First-principles data

We ran SevenNet-0 (machine-learned potential) on Ba2RuZnO6 in Fm-3m (remark: not the ground state) and found that its unit cell volume (40 atoms) is 547.5 Å³ and its volume per atom is 13.69 Å³.